At the HSE06 level, P2S7 [P-1, no. 2] shows a theoretical least direct gap of 2.83 eV.
According to HSE06, MgGaCrO4 [P4_122, no. 91] has a theoretical least direct gap of 4.83 eV.
According to HSE06, Cs2SnP2Se6 [P2_1/c, no. 14] (at the r2SCAN+rVV10 geometry) has a theoretical least direct gap of 2.71 eV. Measurements on it find a band gap of 2.06 eV (monoclinic).
At the HSE06 level, Gd3CuO6 [P-1, no. 2] shows a theoretical least direct gap of 2.50 eV and a theoretical band gap with spin-orbit coupling of 2.15 eV.